DFT results

| crystal | method | calculated first layer's gap [eV] | calculated second layer's gap [eV] |
|---|---|---|---|
| KNbO3/LaSc0.75Lu0.25O3 interface, coherently strained to (001)-oriented KNbO3 | a dielectric-dependent hybrid + SOC | 2.889 | 6.034 |
| InGaN (In content 18.75%)/InAlN (In content 25%) interface, coherently strained to (10−10)-oriented GaN | HSE06 + SOC | 2.484 | 3.597 |